formula & symmetry & theory & remark & result \\
\hline
Li$_2$Sn(OH)$_6$·2H$_2$O & P2$_1$/c & DFT (r2SCAN) & - & elastic stiffness constant C$_{11}$ 72.9 GPa; elastic stiffness constant C$_{12}$ 21.6 GPa; elastic stiffness constant C$_{13}$ 28.3 GPa; elastic stiffness constant C$_{22}$ 44.6 GPa; elastic stiffness constant C$_{23}$ 23.7 GPa; elastic stiffness constant C$_{33}$ 74.2 GPa \\
AuSZr$_3$ & Cmcm & DFT (r2SCAN) & - & elastic stiffness constant C$_{44}$ 45.8 GPa; elastic stiffness constant C$_{55}$ 53.3 GPa; elastic stiffness constant C$_{66}$ 62.6 GPa \\
C$_{18}$H$_{20}$CuN$_2$O$_4$ & P-1 & r²SCAN+rVV10 & - & elastic stiffness constant C$_{11}$ 28.9 GPa; elastic stiffness constant C$_{12}$ 14.3 GPa; elastic stiffness constant C$_{13}$ 4.2 GPa; elastic stiffness constant C$_{22}$ 18.6 GPa; elastic stiffness constant C$_{23}$ 7.7 GPa; elastic stiffness constant C$_{33}$ 26.4 GPa \\
Ga$_2$PPd$_6$ & P-62m & DFT (r2SCAN) & - & elastic stiffness constant C$_{11}$ 227 GPa; elastic stiffness constant C$_{12}$ 151 GPa; elastic stiffness constant C$_{13}$ 156 GPa; elastic stiffness constant C$_{33}$ 187 GPa; elastic stiffness constant C$_{44}$ 85.9 GPa \\
Ga$_3$La & C2/m & DFT (r2SCAN) & - & elastic stiffness constant C$_{46}$ 4.7 GPa \\
C$_{12}$H$_{11}$N$_5$O & P2$_1$ & r²SCAN+rVV10 & - & elastic stiffness constant C$_{44}$ 4.4 GPa; elastic stiffness constant C$_{55}$ 7.4 GPa; elastic stiffness constant C$_{66}$ 5.4 GPa; elastic stiffness constant C$_{15}$ 7.2 GPa; elastic stiffness constant C$_{25}$ 2.5 GPa; elastic stiffness constant C$_{35}$ 1.6 GPa \\
La$_3$Sc$_2$Ga$_3$O$_{12}$ garnet & - & DFT (r2SCAN) & - & elastic stiffness constant C$_{11}$ 261 GPa; elastic stiffness constant C$_{12}$ 97.3 GPa; elastic stiffness constant C$_{44}$ 70.1 GPa \\
Ta3AlC2 & P63/mmc & DFT (r2SCAN) & - & elastic stiffness constant C$_{11}$ 474 GPa; elastic stiffness constant C$_{12}$ 131 GPa; elastic stiffness constant C$_{13}$ 135 GPa; elastic stiffness constant C$_{33}$ 402 GPa; elastic stiffness constant C$_{44}$ 184 GPa \\
CoLa$_2$SnY & P4/mmm & DFT (r2SCAN) & - & elastic stiffness constant C$_{11}$ 107 GPa; elastic stiffness constant C$_{12}$ 32.6 GPa; elastic stiffness constant C$_{13}$ 34.6 GPa; elastic stiffness constant C$_{33}$ 103 GPa; elastic stiffness constant C$_{44}$ 40.1 GPa; elastic stiffness constant C$_{66}$ 30.9 GPa \\
MoCrCoIr & Pmmm & DFT (r2SCAN) & - & elastic stiffness constant C$_{11}$ 266 GPa; elastic stiffness constant C$_{12}$ 161 GPa; elastic stiffness constant C$_{13}$ 158 GPa; elastic stiffness constant C$_{22}$ 322 GPa; elastic stiffness constant C$_{23}$ 158 GPa; elastic stiffness constant C$_{33}$ 338 GPa \\
NiPt$_2$W & Pmmm & DFT (r2SCAN) & - & elastic stiffness constant C$_{11}$ 532 GPa; elastic stiffness constant C$_{12}$ 218 GPa; elastic stiffness constant C$_{13}$ 118 GPa; elastic stiffness constant C$_{22}$ 439 GPa; elastic stiffness constant C$_{23}$ 212 GPa; elastic stiffness constant C$_{33}$ 553 GPa \\
F$_6$MnNi$_2$ & P-31m & r²SCAN+U & - & elastic stiffness constant C$_{11}$ 165 GPa; elastic stiffness constant C$_{12}$ 87.4 GPa; elastic stiffness constant C$_{13}$ 82.9 GPa; elastic stiffness constant C$_{33}$ 112 GPa; elastic stiffness constant C$_{44}$ 51.4 GPa; elastic stiffness constant C$_{15}$ -3.3 GPa \\
Ag$_2$HgSeSiTe$_3$ & Cm & r²SCAN+rVV10 & - & elastic stiffness constant C$_{44}$ 17.8 GPa; elastic stiffness constant C$_{55}$ 19.7 GPa; elastic stiffness constant C$_{66}$ 8.8 GPa; elastic stiffness constant C$_{15}$ -0.5 GPa; elastic stiffness constant C$_{25}$ 1.5 GPa; elastic stiffness constant C$_{35}$ 0.0 GPa \\
Ag$_2$Ba$_8$PdPt & P2/m & DFT (r2SCAN) & - & elastic stiffness constant C$_{12}$ 9.8 GPa; elastic stiffness constant C$_{22}$ 26.6 GPa; elastic stiffness constant C$_{23}$ 14.5 GPa; elastic stiffness constant C$_{33}$ 26.0 GPa \\
Bi$_5$La$_2$Sn & Cmmm & r²SCAN+rVV10 & - & elastic stiffness constant C$_{44}$ 21.0 GPa; elastic stiffness constant C$_{55}$ 22.9 GPa; elastic stiffness constant C$_{66}$ 27.9 GPa \\
PdSc$_2$Sn & P2$_1$/m & DFT (r2SCAN) & - & elastic stiffness constant C$_{44}$ 56.3 GPa; elastic stiffness constant C$_{55}$ 34.0 GPa; elastic stiffness constant C$_{66}$ 67.7 GPa; elastic stiffness constant C$_{15}$ 19.5 GPa; elastic stiffness constant C$_{25}$ 0.7 GPa; elastic stiffness constant C$_{35}$ -8.7 GPa \\
AuScZn$_2$ & F-43m & DFT (r2SCAN) & - & elastic stiffness constant C$_{11}$ 120 GPa; elastic stiffness constant C$_{12}$ 102 GPa; elastic stiffness constant C$_{44}$ 50.2 GPa \\
GeS$_2$Sn & P2$_1$/m & r²SCAN+rVV10 & - & elastic stiffness constant C$_{46}$ 3.7 GPa \\
Au$_5$Ba & P6/mmm & DFT (r2SCAN) & - & elastic stiffness constant C$_{11}$ 101 GPa; elastic stiffness constant C$_{12}$ 77.1 GPa; elastic stiffness constant C$_{13}$ 87.0 GPa; elastic stiffness constant C$_{33}$ 158 GPa; elastic stiffness constant C$_{44}$ 20.4 GPa \\
Zr5Ta & Cm & DFT (r2SCAN) & - & elastic stiffness constant C$_{11}$ 149 GPa; elastic stiffness constant C$_{12}$ 87.8 GPa; elastic stiffness constant C$_{13}$ 69.5 GPa; elastic stiffness constant C$_{22}$ 125 GPa; elastic stiffness constant C$_{23}$ 90.6 GPa; elastic stiffness constant C$_{33}$ 140 GPa \\
CLu$_3$Sn & Pm-3m & DFT (r2SCAN) & - & elastic stiffness constant C$_{11}$ 214 GPa; elastic stiffness constant C$_{12}$ 38.5 GPa; elastic stiffness constant C$_{44}$ 71.3 GPa \\
kesterite-type copper zinc tin selenide & - & DFT (r2SCAN) & - & elastic stiffness constant C$_{11}$ 85.9 GPa; elastic stiffness constant C$_{12}$ 53.4 GPa; elastic stiffness constant C$_{13}$ 53.1 GPa; elastic stiffness constant C$_{33}$ 85.8 GPa; elastic stiffness constant C$_{44}$ 37.4 GPa; elastic stiffness constant C$_{66}$ 37.4 GPa \\
BaPtZn$_3$ & Imma & DFT (r2SCAN) & - & elastic stiffness constant C$_{44}$ 11.4 GPa; elastic stiffness constant C$_{55}$ 69.2 GPa; elastic stiffness constant C$_{66}$ 16.3 GPa \\
Zn2Sn2SbP3 & C2 & r²SCAN+rVV10 and r²SCAN & - & elastic stiffness constant C$_{44}$ 50.2 GPa; elastic stiffness constant C$_{55}$ 34.7 GPa; elastic stiffness constant C$_{66}$ 49.5 GPa; elastic stiffness constant C$_{15}$ -12.0 GPa; elastic stiffness constant C$_{25}$ 0.0 GPa; elastic stiffness constant C$_{35}$ 11.6 GPa \\
C$_{12}$H$_{10}$Cl$_2$Cu$_2$N$_2$ & P2$_1$/c & r²SCAN+rVV10 & - & elastic stiffness constant C$_{46}$ 0.8 GPa \\
C$_4$OZr$_8$ & P-4m2 & DFT (r2SCAN) & - & elastic stiffness constant C$_{11}$ 360 GPa; elastic stiffness constant C$_{12}$ 89.8 GPa; elastic stiffness constant C$_{13}$ 88.5 GPa; elastic stiffness constant C$_{33}$ 268 GPa; elastic stiffness constant C$_{44}$ 102 GPa; elastic stiffness constant C$_{66}$ 91.1 GPa \\
β-Ni$_3$Sb & - & DFT (r2SCAN) & elastically unstable & elastic stiffness constant C$_{11}$ 178 GPa; elastic stiffness constant C$_{12}$ 191 GPa; elastic stiffness constant C$_{44}$ 104 GPa \\
GaHfNb & P4/nmm & DFT (r2SCAN) & elastically unstable & elastic stiffness constant C$_{11}$ 156 GPa; elastic stiffness constant C$_{12}$ 170 GPa; elastic stiffness constant C$_{13}$ 86.7 GPa; elastic stiffness constant C$_{33}$ 300 GPa; elastic stiffness constant C$_{44}$ 77.2 GPa; elastic stiffness constant C$_{66}$ 122 GPa \\
PPdSm & P6$_3$/mmc & DFT (r2SCAN) & - & elastic stiffness constant C$_{11}$ 222 GPa; elastic stiffness constant C$_{12}$ 107 GPa; elastic stiffness constant C$_{13}$ 76.2 GPa; elastic stiffness constant C$_{33}$ 152 GPa; elastic stiffness constant C$_{44}$ 46.6 GPa \\
AgBSe$_2$ & P-1 & r²SCAN+rVV10 & - & elastic stiffness constant C$_{24}$ 1.0 GPa; elastic stiffness constant C$_{25}$ 2.3 GPa; elastic stiffness constant C$_{26}$ -6.2 GPa; elastic stiffness constant C$_{34}$ 3.4 GPa; elastic stiffness constant C$_{35}$ -0.1 GPa; elastic stiffness constant C$_{36}$ 1.5 GPa \\
AgZn3Al4 & C2/m & DFT (r2SCAN) & - & elastic stiffness constant C$_{46}$ 6.0 GPa \\
Mn6OF11 & C2 & r²SCAN+U & - & elastic stiffness constant C$_{46}$ 12.2 GPa \\